Computed values

[r2SCAN with HSE06 band edges] orthorhombic AlLaO3 in Cmcm, lanthanum-site magnesium, Wyckoff position 8e at (0.33, 0, 0): transition level above valence band (0/-1) = 1.52 eV, transition level below conduction band (0/-1) = 4.56 eV